Calculated properties

1. osmium tungsten telluride (OsW2Te4) [No. 2]: r²SCAN+rVV10 net magnetic moment 0.00 μB per atom
2. Fe2Sr3Ge3O12 [No. 230]: r²SCAN+U net magnetic moment 0.00 μB per atom
3. rubidium iron chromium sulfide (RbFeCrS3) [No. 11]: r²SCAN net magnetic moment 0.17 μB per atom
4. rhombohedral Ni3Se2 [R32]: r²SCAN net magnetic moment 0.00 μB per atom
5. manganese carbide (Mn3C2) [No. 62]: r²SCAN net magnetic moment 0.00 μB per atom
6. Sc2FeAl4Si2 [I4/mmm]: r²SCAN net magnetic moment 0.00 μB per atom
7. SrLi2SiTe4 [No. 121]: r²SCAN+rVV10 net magnetic moment 0.00 μB per atom
8. chromium tin iridium oxide (CrSnIrO6) [No. 102]: r²SCAN+U net magnetic moment 0.11 μB per atom
9. sodium manganese tin selenide (Na2MnSnSe4) [No. 82], [001] axis strained uniaxially by -1.2%: GGA-PBEsol net magnetic moment 0.00 μB per atom
10. sodium cobalt oxide (Na7Co2O6) [No. 15]: r²SCAN+U net magnetic moment 0.07 μB per atom
11. Sr2CoP2O8 [No. 14]: r²SCAN+U net magnetic moment 0.08 μB per atom
12. Ti10BBi6 [No. 162]: r²SCAN net magnetic moment 0.11 μB per atom
13. magnesium chromium fluoride (MgCr2F12) [No. 2]: r²SCAN+U+rVV10 net magnetic moment 0.13 μB per atom
14. Cu3Mg3As4O16 [No. 14]: r²SCAN net magnetic moment 0.04 μB per atom
15. SrFeO4 [I41/a]: r²SCAN net magnetic moment 0.00 μB per atom
16. Y2MnNi3 [P-3m1]: r²SCAN net magnetic moment 0.00 μB per atom